Simulation summary

r2SCAN predicts that Mg3SeS2 (space group P-3m1) has a cell volume V of 110.8 Å³ and a number of atoms in the cell of 6. SevenNet-0 (machine-learned potential) predicts that Pb2SnSe2Te (space group P-3m1) has a cell volume V (6 atoms) of 185.9 Å³.